Crystal  Space group  Functional  Result
PtIr5V2  Amm2  DFT (r2SCAN)  interband ε2 (3 eV) 33; interband ε2 (5 eV) 10
VZr  P4/nmm  DFT (r2SCAN)  interband ε2 (0.5 eV) 53; interband ε2 (0.75 eV) 46; interband ε2 (1 eV) 42; interband ε2 (1.25 eV) 37; interband ε2 (1.5 eV) 26; interband ε2 (2 eV) 24
BiIn2Pd8  P4/mmm  DFT (r2SCAN)  interband ε2 (3 eV) 9.9; interband ε2 (5 eV) 5.4
Y5Au4Zn  P4/mmm  DFT (r2SCAN)  interband ε2 (0.5 eV) 60; interband ε2 (0.75 eV) 57; interband ε2 (1 eV) 30; interband ε2 (1.25 eV) 15; interband ε2 (1.5 eV) 9.6; interband ε2 (2 eV) 8.4
MnV2  I4/mmm  DFT (r2SCAN)  interband ε2 (0.5 eV) 44; interband ε2 (0.75 eV) 32; interband ε2 (1 eV) 51; interband ε2 (1.25 eV) 34; interband ε2 (1.5 eV) 29; interband ε2 (2 eV) 34
Rh2TaZr  Amm2  DFT (r2SCAN)  interband ε2 (0.5 eV) 57; interband ε2 (0.75 eV) 47; interband ε2 (1 eV) 31; interband ε2 (1.25 eV) 29; interband ε2 (1.5 eV) 26; interband ε2 (2 eV) 23
Ca3AgGa3  C2/m  DFT (r2SCAN)  interband ε2 (3 eV) 6.8; interband ε2 (5 eV) 5.5
YNi2GaSi  P4/nmm  DFT (r2SCAN)  interband ε2 (3 eV) 7.8; interband ε2 (5 eV) 7.9
Y2ZrRu  Imm2  DFT (r2SCAN)  interband ε2 (0.5 eV) 48; interband ε2 (0.75 eV) 48; interband ε2 (1 eV) 37; interband ε2 (1.25 eV) 28; interband ε2 (1.5 eV) 24; interband ε2 (2 eV) 18
Hf2Pd4ZnAl  P-3m1  DFT (r2SCAN)  interband ε2 (0.5 eV) 61; interband ε2 (0.75 eV) 39; interband ε2 (1 eV) 26; interband ε2 (1.25 eV) 15; interband ε2 (1.5 eV) 13; interband ε2 (2 eV) 6.8
AlCa  Pmmn  DFT (r2SCAN)  interband ε2 (0.5 eV) 46; interband ε2 (0.75 eV) 43; interband ε2 (1 eV) 36; interband ε2 (1.25 eV) 32; interband ε2 (1.5 eV) 28; interband ε2 (2 eV) 18
NiIr4ZnGa2  P4/mmm  DFT (r2SCAN)  interband ε2 (0.5 eV) 24; interband ε2 (0.75 eV) 20; interband ε2 (1 eV) 28; interband ε2 (1.25 eV) 34; interband ε2 (1.5 eV) 26; interband ε2 (2 eV) 23